First-principles data

r2SCAN predicts that ScCuAuAl (space group F-43m) has a shear modulus of 34.4 GPa, an elastic modulus of 94.5 GPa, a Poisson ratio (ν) of 0.37, a volumetric mass density of 8.55 g/cm³, a modulus of hydrostatic compression of 125 GPa and a Ranganathan–Ostoja-Starzewski anisotropy index of 1.1.
r2SCAN predicts that La4YSc3Se8 (lanthanum yttrium scandium selenide) (space group R-3m, No. 166) has a La 5d orbital occupancy per atom of 2.2, a La 4f orbital occupancy per atom of 0.2, a centre of gravity of the occupied La 4f states with respect to the Fermi energy of -2.24 eV, an Y 4d orbital occupancy per atom of 2.1, a Sc 3d orbital occupancy per atom of 1.8 and a centre of gravity of the occupied Sc 3d states with respect to the Fermi energy of -3.14 eV.
r2SCAN gives ZrRh4Ga3 intermetallic (space group R-3m, No. 166) a mean atomic volume of 14.6 Å3/atom.
r2SCAN with HSE06 band edges predicts that GaN(0001) with a ScAg4 overlayer (remark: this method failed its lab check) has an electron Schottky barrier of 0.44 eV and a hole Schottky barrier of 2.72 eV.